* Nb4S3Se5 [P3m1], +2.4% uniaxial strain along [1-100]: HSE06+D3(BJ) density of states within about 0.4 eV of the Fermi energy 0.609 states/eV per atom, energy relative to the unstrained structure 5.876 meV per atom, tension-positive uniaxial stress 3.848 GPa